Simulation summary

CoSbSn [F-43m, #216] was studied in N12, where its volume of the conventional unit cell equals 230.0 Å³ and its number of formula units Z equals 4.

Cd4ZnSeTe4 [I-4m2] was studied in HSE06 hybrid DFT, where its volume of the unit cell equals 654.4 Å³, its number of formula units Z equals 2 and its volume per atom equals 32.72 Å³.

Bi3In4Ni4Sb [P-43m, #215] was studied in SOGGA, where its unit cell volume equals 247.8 Å³ and its number of atoms in the cell equals 12.

thulium hafnate (Tm2Hf2O7) [Ama2, #40] was studied in r2SCAN meta-GGA, where its cell volume (44 atoms) equals 550.4 Å³.

Within r2SCAN meta-GGA, CoNiBe2 [R-3m] is found to have a cell volume (hexagonal axes, Z = 6) of 205.0 Å³.

Within revPBE, strontium bismuth niobate (SrBi2Nb2O9) [Cmc2_1, #36] is found to have a conventional cell volume (Z = 4) of 839.4 Å³.

C4Ti5V [C2/m, #12] was studied in r2SCAN meta-GGA, where its volume of the unit cell (20 atoms) equals 234.6 Å³.

Within r2SCAN+rVV10, CuInS4Sn [Imma, #74] is found to have a unit cell volume (Z = 4) of 575.1 Å³ and a volume per atom of 20.54 Å³.

Within r2SCAN meta-GGA, Ge4Pb5Si3 [P3m1, #156] is found to have a unit cell volume of 343.6 Å³ and a number of atoms in the cell of 12.

AlHfLiPt [F-43m, #216] was studied in DFT (PBEsol), where its cell volume (Z = 4) equals 246.6 Å³.

2H-SiC [P63mc] was studied in DFT (PBEsol), where its conventional cell volume (4 atoms) equals 41.65 Å³.

Within DFT (PBEsol), RhTi [P4/mmm, #123] is found to have a volume of the unit cell of 28.83 Å³ and a number of formula units Z of 1.

LaPO4 [P21/c] was studied in vdW-DF3-opt2, where its cell volume (Z = 4) equals 306.2 Å³.

Within r2SCAN+rVV10, PbIF [P4/nmm] is found to have a cell volume of 157.8 Å³ and a number of atoms in the cell of 6.

Within r2SCAN meta-GGA, AlCuLi [P-62m, #189] is found to have a unit cell volume of 119.6 Å³, a number of formula units Z of 3 and a volume per atom of 13.29 Å³.

Ag2SrTe2 [I4/mmm, #139] was studied in DFT (PBEsol), where its conventional cell volume (Z = 2) equals 264.6 Å³ and its volume per atom equals 26.46 Å³.